Calculated properties

| Crystal | Symmetry | Method | Remark | Result |
|---|---|---|---|---|
| CO2-III | Cmce | r2SCAN+D3(BJ) | doubtful: two programs disagree under rVV10 | unit cell volume (Z = 4) 167.2 Å³ |
| ZnH(OH) | P21 | r2SCAN+rVV10 | - | volume of the conventional unit cell (Z = 4) 177.0 Å³; volume per atom 11.06 Å³ |